Calculated properties

When Fe$_4$HfP$_{12}$ (Im$\bar{3}$) is calculated with r²SCAN, the distance between the nearest iron and phosphorus atoms is 2.21 Å and the distance between the nearest hafnium and phosphorus atoms is 2.91 Å.
We ran r2SCAN+rVV10 on Ti(0001) deposited on HfSiS(001) and found that its work of interfacial separation is 3.04 J/m2, its shortest distance across the interface is 2.43 Å and its Φ(film) − Φ(substrate) is -0.0562 eV.
We ran HSE06 on the (10-11) surface of ZnNiO2 (R-3m) (ending in half a plane of Zn over O, from the bulk band edges) and found that its surface ionization energy is 5.27 eV.
When Al$_2$TaTi$_3$C$_2$ (P3m1) is calculated with r²SCAN, the PDOS(E$_F$) of titanium 3d orbitals per eV per atom of Ti is 0.57, the PDOS(E$_F$) of tantalum 5d orbitals per eV per atom of Ta is 0.51, the PDOS(E$_F$) of aluminum 3p orbitals per eV per atom of Al is 0.13 and the PDOS(E$_F$) of carbon 2p orbitals per eV per atom of C is 0.028.
We ran r²SCAN on ZnCa$_2$As$_2$ (Cmc2$_1$) (at 300 K) and found that its median phonon mean free path for heat conduction is 21 nm, its median speed of heat-carrying phonons is 2.4 km s⁻¹ and its median relaxation time τ of the heat carriers is 8.0 ps.
When Cd$_2$HgO$_3$ (Imm2) is calculated with r²SCAN, the DOS at the Fermi level is 0.015 per eV per atom.
When CrMnTe$_4$ (P2/m) is calculated with r2SCAN+rVV10, the Mn-site V$_{zz}$ is 0.51 ×10²¹ V/m², the electric field gradient asymmetry η at the manganese nucleus is 0.96, the magnitude of C$_Q$(Mn) is 4.10 MHz, the highest ν$_{NQR}$(Mn) is 1.09 MHz, the Cr-site V$_{zz}$ is 0.46 ×10²¹ V/m² and the electric field gradient asymmetry η at the chromium nucleus is 0.08.
When BiInPd$_2$ (Pbcm) is calculated with r²SCAN, the small-sphere absorption in water over the 400–700 nm range is 19 μm²/μm³ and the small-sphere absorption in water over the 700–1350 nm range is 3.8 μm²/μm³.
When Mn$_3$K$_2$Br$_8$ (C2/m) is calculated with r2SCAN+U+rVV10, the formation energy from the elements is -1.47 eV atom⁻¹.
When CoFeSi$_4$ (I422) is calculated with LDA, the volume per atom is 11.7 Å^3/atom.
We ran r²SCAN on Ga$_7$AuBa$_2$ (P$\bar{4}$m2) and found that its shear modulus is 26.8 GPa, its elastic modulus (E) is 69.4 GPa, its Poisson ratio is 0.29, its crystal density is 7.09 g/cm3, its bulk modulus of elasticity is 56.1 GPa and its universal elastic anisotropy index is 0.13.
When CuErSrS$_3$ (Cmcm) is calculated with r²SCAN, the shear modulus is 19.1 GPa, the elastic modulus (E) is 51.9 GPa, the Poisson ratio is 0.36, the crystal density is 5.36 g/cm3, the bulk modulus of elasticity is 61.6 GPa and the universal elastic anisotropy index is 55.